Simulation summary

When Cs2LuCl5 (space group Cmcm, no. 63) is calculated with PBE, the volume of the conventional unit cell is 1254 Å³, the number of formula units Z is 4 and the volume per atom is 39.20 Å³. When SrAl2ZrO6 (space group I-42m, no. 121) is calculated with MACE-MPA-0 (machine-learned potential), the volume of the conventional unit cell (20 atoms) is 209.3 Å³. When HgNi2O4 (space group I41/a, no. 88) is calculated with r2SCAN+U, the volume of the conventional unit cell is 315.0 Å³, the number of formula units Z is 4 and the volume per atom is 11.25 Å³. We ran PBEsol on Si-I and found that its volume of the conventional unit cell (8 atoms) is 160.3 Å³. We ran EAM (force field) on MgNi2Al (space group Fm-3m, no. 225) and found that its volume of the conventional unit cell is 247.4 Å³, its number of atoms in the cell is 16 and its volume per atom is 15.46 Å³. We ran r2SCAN on ScZrCo2 (space group Fm-3m, no. 225) and found that its volume of the conventional unit cell is 255.5 Å³ and its number of formula units Z is 4. We ran r2SCAN on Pb3Y4F18 (space group I-43m, no. 217) and found that its volume of the conventional unit cell is 663.0 Å³ and its number of atoms in the cell is 50. When Ta4Se3S5 (space group Cm, no. 8) is calculated with r2SCAN+D3(BJ), the volume of the conventional unit cell is 500.2 Å³ and the number of formula units Z is 2. When Tm2CdO2Cl4 (space group P-3m1) is calculated with r2SCAN+D4, the volume of the conventional unit cell (9 atoms) is 184.7 Å³. We ran r2SCAN on Cs2SiCl2F4 (space group I4/mmm, no. 139) and found that its volume of the conventional unit cell (18 atoms) is 404.3 Å³. We ran r2SCAN on HfZr3W8 (space group R3m, no. 160) and found that its volume of the conventional unit cell (hexagonal axes) is 663.5 Å³ and its number of formula units Z is 3. We ran PBEsol on Sr2BiSbO2S3 (space group Cm) and found that its volume of the conventional unit cell is 390.4 Å³, its number of atoms in the cell is 18 and its volume per atom is 21.69 Å³. We ran PBEsol on Ba5Sb4O15 (space group P-3m1, no. 164) and found that its volume of the conventional unit cell is 342.0 Å³ and its number of atoms in the cell is 24. When 2H β-CuSCN is calculated with r2SCAN+rVV10, the volume of the conventional unit cell (8 atoms) is 133.1 Å³ and the volume per atom is 16.64 Å³. We ran PBE on CoCrSi2 (space group P21, no. 4) and found that its volume of the conventional unit cell is 92.62 Å³, its number of atoms in the cell is 8 and its volume per atom is 11.58 Å³. We ran PET-OMAD-S (machine-learned potential) on CaNbNO2 (space group P4mm, no. 99) and found that its volume of the conventional unit cell is 67.18 Å³ and its number of atoms in the cell is 5.